Simulation summary

According to r2SCAN meta-GGA, monoclinic Sr3MgAu3 (space group C2/m) has a B0 of 40 GPa.
At the r2SCAN meta-GGA level, Ca4PdO6 (space group R-3c) shows a frequency of the most intense IR-active phonon of 508 cm-1, an intensity of the strongest IR band of 1348 km/mol, a total infrared intensity of 7383 km/mol and an ωLO,max of 637 cm-1.
At the RPA@r2SCAN level, rhombohedral ZrV2C2 (space group R-3m) shows an E_form of -0.57 eV atom⁻¹.
At the r2SCAN meta-GGA level, monoclinic LiCaMgSiN3 (space group C2/m) (T = 300 K) shows a lattice thermal conductivity along the a axis within a single 100 nm grain of 4.7 W m-1 K-1, an intragranular κ_lat along the b axis (grain size 100 nm) of 3.8 W m-1 K-1 and an intragranular κ_lat along the c axis (grain size 100 nm) of 4.6 W m-1 K-1.
According to r2SCAN+rVV10 shifted to the HSE06 gap, tetragonal ordered Cs0.8Rb0.2Br (space group I4/mmm) has a threshold energy for direct absorption of 1 per micrometer of 5.54 eV, a calculated energy difference ΔE (absorption onset minus band gap) of 0.02 eV, a threshold energy for direct absorption of 10 per micrometer of 6.14 eV, a direct absorption coefficient at 589 nm of 0.00 per μm and a η_max of an ideal 0.5 μm thick solar cell (direct transitions only) of 0.0 %.
At the r2SCAN+rVV10 level, monoclinic Tl2(C2H2O4)(C2O4) (space group P21/c) shows a C46 of -0.7 GPa.
At the DFT-LDA level, SiSTe (space group P2/m) shows an E_form of -0.34 eV atom⁻¹.
At the r2SCAN with HSE06 band edges level, a Cl dopant on an O site (ClO) in paralstonite Ba0.5Ca0.5CO3 (6g (0.18, 0.65, 0.18)) shows a transition level ε(+/−) measured from the VBM of 3.10 eV and a transition level ε(+/−) measured down from the CBM of 3.00 eV.
According to r2SCAN+rVV10, alpha-beryllium chloride (space group Ibam) (T = 300 K) has a median group velocity of heat-carrying phonons along the direction of highest thermal conductivity of 4.6 km s⁻¹ and a κ-weighted median phonon lifetime for transport along the most conductive direction of 2.4 ps.
At the r2SCAN meta-GGA level, monoclinic Sc6GeC2S3 (space group C2/m) shows an average Sc Bader charge of 1.72 e, an average Ge Bader charge of -1.69 e, an average C Bader charge of -2.19 e and an average S Bader charge of -1.43 e.
According to r2SCAN meta-GGA, trigonal NaBaVF6 (space group P312) (+1% (0001) biaxial strain, out-of-plane dimension fixed) has a calculated bandgap of 1.14 eV.
At the r2SCAN+rVV10 with dielectric-dependent hybrid r2SCAN band edges level, the tetragonal ZnSiAs2 (110)/tetragonal AlGaAs2 (100) [zincblende (110)] heterojunction (remark: not checked against measurements) shows a VBM of ZnSiAs2 relative to AlGaAs2 of 0.18 eV and a CBM of ZnSiAs2 relative to AlGaAs2 of 0.10 eV.
At the r2SCAN+rVV10 level, InSe monolayer supported on NiSi2 (111) shows an unrelaxed separation energy per unit area of 0.295 J m⁻², a height of the monolayer above the substrate surface of 3.13 Å, a contact work function of 4.71 eV and a shift of the vacuum level caused by the 2D overlayer of -0.132 eV.
At the r2SCAN+rVV10 level, triclinic As2Se3 (arsenic triselenide) (space group P-1) shows an E_hull of 21 meV atom⁻¹, a cohesive energy per atom of 2.96 eV atom⁻¹ and a crystallographic density Dx of 4.63 g/cm³. Experimentally, As2Se3 (amorphous) has a density of 4.62 g/cm³ (290 K). Experimentally, As2Se3 (phase not stated) has a cohesive energy of 2.93 eV per atom (heats of formation).
At the r2SCAN meta-GGA level, Zr3Ni4 (space group R-3) shows a real part of the dielectric function at 633 nm of 2.6 and an imaginary part of the dielectric constant at a wavelength of 633 nm of 21.
At the r2SCAN+rVV10, against HSE06's band edges level, the Zn interstitial (Zn_i) in tetragonal ordered Mg0.5Cd0.5GeAs2 (space group I-4) shows a donor depth below Ec of 0.09 eV and a depth of the deepest CTL from the closest band edge of 0.31 eV.
At the r2SCAN meta-GGA level, hexagonal Hf6Sn2P (space group P-62m) shows a density of states at the Fermi energy of 0.34 per eV per atom.
According to HSE06 with r2SCAN's spin-orbit shift, a GaS/HgI2 van der Waals heterostructure has a calculated band gap Eg of HgI2 of 2.56 eV and a calculated band gap Eg of GaS of 3.30 eV.
At the r2SCAN meta-GGA level, β-LuAlB4 shows an electric field gradient Vzz at Lu of -2.80 ×10²¹ V/m², an asymmetry parameter η of the Lu EFG tensor of 0.35, a magnitude of CQ(Lu) of 236 MHz, a frequency of the uppermost Lu NQR line of 50.0 MHz, an electric field gradient Vzz at Al of 0.70 ×10²¹ V/m² and an asymmetry parameter η of the Al EFG tensor of 0.05.
According to r2SCAN+rVV10, CsRbMgGeTe4 (space group C2) has an E_form of -0.85 eV atom⁻¹.
At the r2SCAN meta-GGA level, a neutral Br-site vacancy (VBr) (site 1 of 2) in rhombohedral ordered K0.5Na0.5SrBr3 (space group R3) (30-atom host supercell, chemical potentials taken from the elemental phases) shows a ΔEf of 4.53 eV.
At the DD-r2SCANH level, orthorhombic LaYO2BrI (space group Imm2) shows a calculated bandgap of 5.56 eV.
At the r2SCAN+rVV10 level, rhombohedral SrCaN (space group R3m) shows a number of 2p electrons per nitrogen atom in filled states of 4.9 and a mean energy of the filled nitrogen 2p states measured from the Fermi level of -1.96 eV.
According to r2SCAN meta-GGA, monoclinic Y10Si3Se7 (space group C2/m) has an E_form of -1.79 eV atom⁻¹.
At the r2SCAN+rVV10 level, Cu2AsBr5 (space group P1) shows an electron effective mass at 14° from [011] of 0.61 m_e, a mn* at 14° to the bc-plane normal of 2.7 m_e and an electron effective mass at 5° from [01−1] of 20 m_e.
According to r2SCAN meta-GGA, tetragonal ordered Sr0.5Ca0.5Mg0.5Zn0.5 (space group P4mm) has a real part of the dielectric function at 633 nm of -5.6 and an imaginary part of the dielectric constant at a wavelength of 633 nm of 9.8.
At the HSE06+D3(BJ) level, monoclinic ordered MgTe0.5S0.5 (space group Cm) shows a volume per atom of 25.5 Å^3/atom.
According to r2SCAN meta-GGA, layered LiRhO2 has an energy spacing of the two uppermost valence bands of 0.53 eV.
At the r2SCAN meta-GGA level, LaZn4Ga3 (space group P4/mmm) shows a real part of the dielectric function at 633 nm of 8.9 and an imaginary part of the dielectric constant at a wavelength of 633 nm of 24.
According to r2SCAN meta-GGA, tetragonal Nb6CrRu (space group I4/mmm) has an electric field gradient Vzz at Cr of -4.07 ×10²¹ V/m², an asymmetry parameter η of the Cr EFG tensor of 0.00, a magnitude of CQ(Cr) of 14.8 MHz, a frequency of the uppermost Cr NQR line of 7.39 MHz, an electric field gradient Vzz at Ru of -2.31 ×10²¹ V/m² and an asymmetry parameter η of the Ru EFG tensor of 0.00.
At the r2SCAN meta-GGA level, rhombohedral Ca3ScRhO6 (space group R-3c) shows an E_hull of 0.0 meV atom⁻¹, a cohesive energy per atom of 5.85 eV atom⁻¹ and a crystallographic density Dx of 4.54 g/cm³.
At the PET-OMAD-S+D3(BJ) (machine-learned potential) level, monoclinic ordered LaPSe0.875S0.125 (space group Pm) shows an E_form of -1.47 eV atom⁻¹.